First-principles data

DFT (r2SCAN) gives SrMg2F6 (space group #162) a max. polar LO freq. of 579 1/cm.

r²SCAN and HSE06 predicts that BaRuSbO6 (space group #149) has a max. polar LO freq. of 684 1/cm.

DFT (r2SCAN) gives AgMgGaF6 (space group #163) a max. polar LO freq. of 563 1/cm.

r²SCAN and HSE06 predicts that MnRh2Se4 (space group #227) has a max. polar LO freq. of 258 1/cm.

r²SCAN and r²SCAN+rVV10 predicts that Ba2Mg2P3 (space group #12) has a max. polar LO freq. of 371 1/cm.

r²SCAN+rVV10 and PBEsol+U gives Cu2MnSiTe4 (space group #121) a max. polar LO freq. of 355 1/cm.

r²SCAN+U and HSE06 gives VP2O7 (space group C2/c) a max. polar LO freq. of 1366 1/cm.

DFT (r2SCAN) predicts that MgSnF6 (space group #148) has a max. polar LO freq. of 667 1/cm.